At the r2SCAN + SOC level, KMoNa3O5 (C2/m) shows a valence-band spin splitting Δv of 0.00 meV, a k-linear spin-splitting coefficient of the valence band of 0.00 eV Å, a conduction-band spin splitting of 0.00 meV and a conduction-band spin-splitting coefficient α of 0.00 eV Å.
According to the RPA on formation and cohesion (on r2SCAN's orbitals), CaN2Si (I-42d) has an E_f (RPA) of -1.33 eV per atom and a RPA atomization energy per atom of 5.22 eV per atom.
According to r²SCAN, PdY (Pnma) has a shear modulus μ of 28.0 GPa, a tensile modulus of 76.1 GPa, a Poisson's ratio ν of 0.36, a density ρ of 7.29 g/cm³, a bulk modulus of elasticity of 88.1 GPa and a universal elastic anisotropy index of 0.47.
At the r²SCAN level, Hf3PdPt2In2Al (Amm2) shows a shear modulus μ of 71.2 GPa, a tensile modulus of 185 GPa, a Poisson's ratio ν of 0.30, a density ρ of 12.8 g/cm³, a bulk modulus of elasticity of 152 GPa and a universal elastic anisotropy index of 0.54.
At the r2SCAN+rVV10 with HSE06 band edges level, a N-on-O substitution in C10H12La2O16 (P21/c) (4e site (0.03, 0.7, 0.1), in equilibrium with the decomposition products of the host) shows a formation energy at the VBM for charge state +1 of -0.60 eV, a formation energy at the VBM for charge state 0 of 1.82 eV and a formation energy at the VBM for charge state -1 of 5.17 eV.
According to r2SCAN+rVV10, C24H48N2O2 (P-1) has an occupation n_2p per N atom of 3.8 and a band center ε_2p − E_VBM of occupied N states of -4.49 eV.
At the r2SCAN shifted to the HSE06 gap level, K3Np2O9Pa (P-3m1) shows a n⊥c (λ = 589 nm) of 2.09 and a c-axis refractive index at 589 nm of 2.08.
According to r²SCAN, a self-localized electron in CaO6Pt3 (Cmmm) (remark: no self-trapped carrier was found) has a self-trapping energy of 0.00 eV.
According to PBEsol, with the gap widened to HSE06's, N2SrTi (P4/nmm) has an ion-clamped dielectric constant (Eg increased to the HSE06 value) of 7.1 and an ε_static (Eg widened to the HSE06 value) of 32.5.
At the r²SCAN level, N2ZnZr (Pna21) (elements: metals) shows a ΔE for the lowest-energy site swap of two unlike atoms of 0.56 eV.
At the r²SCAN level, Rh2Ti (Pnma) shows a dNN(Ti–Rh) of 2.55 Å.
At the r2SCAN+U level, Cl3CoTl (P63/mmc) shows an electric field gradient (EFG) Vzz at chlorine nuclei of -6.87 ×10²¹ V/m², a quadrupole asymmetry parameter for chlorine of 0.36, a Cl quadrupolar coupling constant CQ (absolute value) of 13.6 MHz and a highest nuclear quadrupole resonance frequency of chlorine of 6.93 MHz.
At the r²SCAN level, BeIr (P-6m2) shows a shear modulus μ of 132 GPa and a tensile modulus of 337 GPa.
According to r2SCAN+rVV10, C9H11NO3S (P21/m) has an effective electron mass at 3° to the a direction of 5.6 mₑ, an electron effective mass me* along the b direction of 14 mₑ and an electron m* at 3° relative to the a–b plane normal of 14 mₑ.
According to r²SCAN, Sc2VGaN (P4/mmm) has a reflectivity for light of wavelength 450 nm of 44 %, a reflectivity for light of wavelength 550 nm of 56 %, a reflectivity for light of wavelength 633 nm of 51 % and a reflectivity for light of wavelength 650 nm of 50 %.
At the vdW-DF-cx level, α-NaO3V shows a ΔHf of -2.38 eV per atom. As measured, it has a formation enthalpy of -1151 kJ/mol (298 K).
According to r²SCAN, AgAu2BaZn (I-4m2) has an electric field gradient (EFG) Vzz at zinc nuclei of 0.59 ×10²¹ V/m², a quadrupole asymmetry parameter for zinc of 0.00, a Zn quadrupolar coupling constant CQ (absolute value) of 1.74 MHz and a highest nuclear quadrupole resonance frequency of zinc of 0.521 MHz.
At the HSE06 level, Ba4Bi2O (I4mm) shows a calculated smallest direct gap of 1.10 eV, a density ρ of 6.19 g/cm³ and a ΔE vs. competing phases of -66 meV atom⁻¹.
According to LDA, Al2LaO6Sc (P4/mmm) (superlattice, 2/2 stacking) has a conduction-band effective mass of 0.86 mₑ.
According to r2SCAN+rVV10, I3OPa (C2/m) has an average volume per atom of 34.8 Å³ per atom.
At the DD-RSH-CAM level, F3Sb (Ama2) shows a calculated lowest direct bandgap of 7.564 eV.
At the r2SCAN+U level, AsF6FeK (C2) shows a dNN(As–F) of 1.82 Å, a dNN(Fe–F) of 1.92 Å and a dNN(K–F) of 2.59 Å.
According to r2SCAN+rVV10, Ce3CuSi2 (Pnma) has an average volume per atom of 21.6 Å³ per atom.
At the r²SCAN level, Al3Fe2Zn (P4/mmm) shows an absorption cross section per unit volume of a small sphere in water from 400 to 700 nm of 14 μm²/μm³ and an absorption cross section per unit volume of a small sphere in water from 700 to 1350 nm of 5.3 μm²/μm³.
According to r²SCAN, Ca2MgMoO6 (P21/c) has an elastic constant C44 of 104 GPa, an elastic constant C55 of 88.9 GPa, an elastic constant C66 of 77.0 GPa, an elastic constant C15 of 2.8 GPa, an elastic constant C25 of -3.7 GPa and an elastic constant C35 of 6.6 GPa.
According to r²SCAN, NbPd5Al (P4/mmm) has an average partial charge on niobium by Bader partitioning of 1.50 e, an average partial charge on palladium by Bader partitioning of -0.70 e and an average partial charge on aluminum by Bader partitioning of 1.98 e.
According to r²SCAN, SrPt (Pnma) has an average partial charge on strontium by Bader partitioning of 1.36 e and an average partial charge on platinum by Bader partitioning of -1.36 e.
According to r²SCAN, Mo2Ta3W (P4/mmm) has a shear modulus μ of 76.5 GPa, a tensile modulus of 208 GPa, a Poisson's ratio ν of 0.36, a density ρ of 15.2 g/cm³, a bulk modulus of elasticity of 246 GPa and a universal elastic anisotropy index of 0.40.
At the rVV10 level, I2Sn (P3m1) shows a lowest zone-center optical phonon frequency (negative if imaginary) of 16.46 cm-1.
According to r²SCAN, Y2Ir2ZnAl (Ibam) has a B0 of 119 GPa.
At the r²SCAN level, CrNiTe3 (R-3) shows an average partial charge on nickel by Bader partitioning of 0.29 e, an average partial charge on chromium by Bader partitioning of 0.95 e and an average partial charge on tellurium by Bader partitioning of -0.41 e.
At the CHGNet 0.3.0 (machine-learned potential) level, the (010) surface of eta-AuSn4 (Ccce) (11.7-Å-thick slab) shows a γ_surf of 0.17 J/m2.